Simulation summary

With DFT-r2SCAN, we obtain for orthorhombic Mg2CuIn3 (space group Cmcm) a nearest neighbours (Cu–In) of 2.78 Å and a nearest neighbours (Mg–Cu) of 2.87 Å. With DFT-r2SCAN, we obtain for tetragonal CaPtCuGa2 (space group P4/nmm) a mean Bader basin volume (Ca) of 13.8 Å³, a mean Bader basin volume (Pt) of 27.6 Å³, a mean Bader basin volume (Cu) of 17.3 Å³ and a mean Bader basin volume (Ga) of 16.3 Å³. With r2SCAN+rVV10, we obtain for the (110) facet of orthorhombic MoPt2 (space group Immm) a work function of 5.33 eV. Calculations on monoclinic Ba2ZnSn2 (space group C2/m) with DFT-r2SCAN yield a states at Fermi level with spin-orbit coupling of 0.05 per eV per atom. With PET-OMAD-S+D3(BJ) (machine-learned potential), we obtain for monoclinic Li2MgHfSe4 (space group P2/m) a lowest optical phonon at the zone centre (negative if imaginary) of 58.36 cm⁻¹. Calculations on orthorhombic Au2PdAl (space group Fmmm) with DFT-r2SCAN yield an interband ε2 (0.5 eV) of 56, an interband ε2 (0.75 eV) of 38, an interband ε2 (1 eV) of 33, an interband ε2 (1.25 eV) of 23, an interband ε2 (1.5 eV) of 28 and an interband ε2 (2 eV) of 15. Calculations on Ba on Rb's site in Rb2ZnH4 (space group Pnma) (site 4c at 0.02 0.25 0.18, in equilibrium with the phases into which the crystal would decompose) with r2SCAN with HSE06 band edges (remark: further charges may be stable) yield a formation energy with Fermi level at valence band top (charge +1) of -1.99 eV. Calculations on rhombohedral NbW3S8 (space group R-3m) with rVV10 yield an elastic constant C33 of 59.81 GPa, an elastic constant C44 of 10.00 GPa, a highest zone-centre vibration of the computed cell of 375.5 cm⁻¹ and a Poisson's ratio (Hill average) of 0.249.